r2SCAN predicts that CsRbAu$_{2}$Te$_{2}$Se$_{4}$ (space group C2) (+1% strain along the [100] axis, no transverse cell relaxation) (remark: without LO-TO splitting) has a highest zone-center phonon frequency of 229 cm⁻¹.
r2SCAN predicts that GaAl$_{2}$BSb$_{4}$ (space group Amm2) (remark: without LO-TO splitting) has a highest zone-center phonon frequency of 478 cm⁻¹.
PET-OMAD-S (machine-learned potential) gives the Y-Au compound YAu$_{2}$ (space group I4/mmm) (remark: without LO-TO splitting) a highest zone-center phonon frequency of 174 cm⁻¹.
r²SCAN+rVV10 gives RbAuTe (rubidium gold telluride) (space group Pmma) (remark: without LO-TO splitting) a highest zone-center phonon frequency of 202 cm⁻¹.
optB88-vdW predicts that Tl$_{2}$GeS (space group I$\bar{4}$2d) (remark: without LO-TO splitting) has a highest zone-center phonon frequency of 192 cm⁻¹.
SevenNet-0 (machine-learned potential) gives La$_{2}$CrMoO$_{8}$ (lanthanum chromium molybdenum oxide) (space group C2) (+3% [001] uniaxial strain) (remark: without LO-TO splitting) a highest zone-center phonon frequency of 796 cm⁻¹.
r²SCAN+rVV10 predicts that KCdAs (potassium cadmium arsenide) (space group P4/nmm) (remark: without LO-TO splitting) has a highest zone-center phonon frequency of 178 cm⁻¹.
PBEsol predicts that the Co-Ni-Cu-Al compound CoNiCuAl$_{3}$ (space group P3m1) (remark: without LO-TO splitting) has a highest zone-center phonon frequency of 342 cm⁻¹.